r²SCAN+rVV10 gives intermetallic Ti$_{2}$NbZn (space group Fm-3m, no. 225) (remark: the magnetic order is undecided) a net moment per formula unit of 0.00 μB.

DFT-r2SCAN predicts that K4ZnP2 (space group R-3m) has a magnetic moment of 0.00 μB/formula unit.

optB86b-vdW predicts that HfTe5 (space group Cmcm) has a net moment of 0.00 μB/formula unit.

DFT-r2SCAN gives FeB$_{2}$ (iron diboride) (space group P2$_{1}$/m, no. 11) (remark: the magnetic order is undecided) a net magnetic moment of 0.00 μB per formula unit.

DFT-HSE06 gives strontium tantalum oxide (Sr$_{4}$Ta$_{2}$O$_{9}$) (space group P321, no. 150) a magnetic moment per formula unit of 0.00 μB.

DFT-r2SCAN gives intermetallic Fe$_{3}$Pd (space group P4/mmm, no. 123) a magnetic moment of 9.13 μB per formula unit.

r²SCAN+rVV10 gives C$_{14}$H$_{14}$MnN$_{10}$ (space group P2$_{1}$/c, no. 14) a magnetic moment of 0.00 μB per formula unit.

DFT-PBEsol gives Mn4RhAu3Sb4 (space group P-43m) (remark: another spin order may be lower) a total moment μ$_{tot}$ of 18.00 μB per formula unit.

r²SCAN+rVV10 gives BeGeB$_{22}$As$_{24}$ (space group P-42m, no. 111) a magnetic moment per formula unit of 0.00 μB.

DFT-r2SCAN gives iron cobalt selenide (FeCo$_{2}$Se$_{4}$) (space group C2/m, no. 12) (remark: other calculations of this phase find no net moment) a magnetic moment per formula unit of 3.43 μB.

r²SCAN+D3(BJ) gives CuC4N2H4Cl2 (space group C2/m) (remark: other calculations of this phase find no net moment) a total moment μ$_{tot}$ of 1.00 μB per formula unit.

EV93 predicts that AlB2-type manganese diboride (space group P6/mmm, no. 191) has a total magnetic moment per formula unit of 0.00 μB.

TASK gives Mn$_{3}$CdSe$_{2}$Te$_{2}$ (space group R3m, no. 160) (remark: not the ground state) a magnetic moment of 15.00 μB per formula unit.

DFT-r2SCAN predicts that erbium tungsten nitride (ErWN$_{2}$) (space group Pnma, no. 62) (remark: 4f moments left out) has a magnetic moment per formula unit of 0.00 μB.

DFT-r2SCAN predicts that intermetallic CaLaMgAg (space group P4mm, no. 99) has a net magnetic moment of 0.3 μB per formula unit.

DFT-r2SCAN gives lithium niobium tungsten oxide (LiNbWO$_{6}$) (space group R3, no. 146) a magnetic moment of 0.00 μB per formula unit.

DFT-r2SCAN predicts that LiLuO2 (space group I41/amd) has a total magnetic moment of 0.00 μB per formula unit.

DFT (LDA) gives intermetallic CoNiCu (space group P3m1, no. 156) (remark: other calculations of this phase find no net moment) a total magnetic moment of 1.98 μB/formula unit.

DFT-r2SCAN predicts that VAl (space group Cmmm) has a total spin moment of 0.00 μB per formula unit.

DFT-r2SCAN gives zirconium aluminum carbide (Zr$_{2}$Al$_{3}$C$_{4}$) (space group P3m1, no. 156) a magnetic moment of 0.00 μB/formula unit.

r²SCAN+rVV10 gives HgPtC$_{2}$N$_{2}$ (space group Fddd, no. 70) a total spin moment per formula unit of 0.00 μB.

PBE+U predicts that Hg$_{3}$MnOF$_{6}$ (space group P6$_{3}$mc, no. 186) (remark: another spin order may be lower) has a net magnetic moment of 5.00 μB per formula unit.

DFT-PBE predicts that titanium cobalt silicide (TiCo$_{6}$Si$_{6}$) (space group P6/mmm, no. 191) has a total spin moment of 0.00 μB/formula unit.

LDA (VWN) predicts that intermetallic MoNi$_{3}$ (space group P4/mmm, no. 123) (remark: doubtful) has a magnetic moment of 0.00 μB per formula unit.

DFT-r2SCAN predicts that rubidium copper thorium selenide (RbCuThSe$_{3}$) (space group Cmcm, no. 63) has a net moment per formula unit of 0.00 μB.

DFT-r2SCAN predicts that ZrTaMn2 (space group P4/mmm) has a magnetic moment of 0.6 μB/formula unit.

DFT-r2SCAN predicts that Ba3Ni2O6 (space group I4/mmm) (remark: other calculations of this phase find no net moment) has a total moment μ$_{tot}$ of 2.00 μB per formula unit.

DFT-r2SCAN predicts that thallium neodymium telluride (TlNd$_{3}$Te$_{2}$) (space group Pnma, no. 62) (remark: 4f moments left out) has a net magnetisation per formula unit of 0.00 μB.

DFT-r2SCAN gives lanthanum cobalt nitride (LaCoN$_{3}$) (space group C2/m, no. 12) a net magnetic moment of 0.00 μB per formula unit.

DFT-r2SCAN predicts that intermetallic Fe$_{5}$GaAl$_{4}$ (space group P4/mmm, no. 123) has a magnetic moment of 0.00 μB/formula unit.

DFT (LDA) predicts that Ti$_{2}$BaAs$_{2}$O (space group P4/mmm, no. 123) has a magnetic moment of 0.00 μB per formula unit.

DFT-HSE06 gives MnZnTe2 (space group P-3m1) (remark: not the ground state) a magnetic moment of 4.97 μB/formula unit.